At the r2SCAN meta-GGA level, Nb2 O6 Sb1 in C2/c, No. 15 shows a site-projected magnetic moment of Nb of 0.22 Bohr magnetons.
According to r2SCAN meta-GGA, a Lu_La center in As2 Au3 La1 in P-1, No. 2 (sublattice concentration 1/4) (remark: doubtful: it includes the strain energy of another functional's geometry) has a substitution energy of 1.3 eV.
According to r2SCAN meta-GGA, C2 P1 Zr4 in Cmcm, No. 63 has an unscreened Drude plasma energy of 2.86 eV, a minimum unscreened plasma energy over polarizations of 2.46 eV, a position of the lowest plasmon resonance of 18.91 eV, a solar absorptance α_s (opaque) of 49 %, a daylight transmittance of a 10 nm film of 34 % and a spectral extent of optical hyperbolicity of 0.00 eV.
At the HSE06 hybrid DFT level, La1 Ti3 in Cmmm, No. 65 (at the lattice parameters of LaSc3) shows a N(E) within ~0.2 eV of E_F of 0.896 states/eV per atom, a spin polarization near E_F of -2.09 % and a maximum atom-resolved spin moment of 1.853 Bohr magnetons.
According to r2SCAN meta-GGA, ScNb6Sn6 in P6/mmm has a C11 of 241 GPa, a C12 of 85.3 GPa, a C13 of 56.0 GPa, a C33 of 222 GPa and a C44 of 71.9 GPa.
According to DFT (PBEsol), Ce1 Ni2 P2 in I4/mmm, No. 139 (biaxially strained by -1.6% in the (100) plane) (remark: doubtful: the average over energy may be far from the value at the Fermi level itself, and can even change the other way) has a N(E) within ~0.2 eV of E_F of 0.943 states/eV per atom.
According to r2SCAN meta-GGA, As1 Be1 Na1 O4 in I-4, No. 82 has a dE_g/dP of 53.6 meV/GPa, a computed band gap volume deformation potential of -3.45 eV, a computed direct band gap deformation potential ∂E_g,dir/∂ln V of -5.08 eV and a hydrostatic bulk modulus of 64.5 GPa.
At the DFT-LDA level, S2 Sb3 in R-3m, No. 166 shows a N(E) within ~0.2 eV of E_F of 0.598 states/eV per atom.